Computed values

When a (100)-oriented HInO2 surface (Pmn2_1) (film 9.9 angstroms in thickness) is calculated with revPBE, the CBM depth below vacuum is 4.47 eV.
When β-La is calculated with PET-OMAD-S (machine-learned potential), the polycrystalline longitudinal sound velocity is 2.094 km/s, the speed of sound (shear waves, polycrystal) is 0.486 km/s and the θD from elastic constants is 51.11 K. Measurements on it find a Debye temperature of 132 K (fcc). Measurements on La (hexagonal, P63/mmc) find a longitudinal speed of sound of 2770 m/s (293 K). Measurements on La (α, P63/mmc) find a transverse speed of sound of 1540 m/s.
We ran r2SCAN+U on NaCuNiF6 (P4_2/m) and found that its E_compound − E_competing phases is 35 meV/atom.
When HgZn2S3 (P3m1) is calculated with PET-OMAD-S (machine-learned potential) (remark: without LO-TO splitting), the highest optical phonon frequency at Γ is 332 cm⁻¹.
We ran r²SCAN on ZrGeO4 (I41/amd) and found that its density is 5.35 g/cm³, its E_compound − E_competing phases is 20 meV/atom and its crystal binding energy relative to isolated atoms is 6.27 eV per atom.
When wurtzite InN (biaxial ε∥ = +2.4%, (0001) plane) is calculated with GGA-PBEsol, the a-axis lattice constant is 3.616 angstrom, the cell parameter along the c axis is 5.590 angstrom, the density is 6.759 g/cm³, the mean nearest-neighbour (NN) spacing is 2.173 angstrom, the shortest center-to-vertex distance in the In coordination polyhedron is 2.173 angstrom and the distance from In to its farthest first-shell neighbor is 2.179 angstrom. Measurements on unstrained InN (P63mc) find a = 3.533, c = 5.693 Å (300 K) and a density of 6.81 g/cm³ (298 K).
When Lu4Zr3O12 (R3) is calculated with r²SCAN, the density is 8.08 g/cm³, the E_compound − E_competing phases is 18 meV/atom and the crystal binding energy relative to isolated atoms is 7.41 eV per atom.
When BaSi4H2 (P-3m1) is calculated with HSE06+D3, the E_f is -0.06 eV per atom.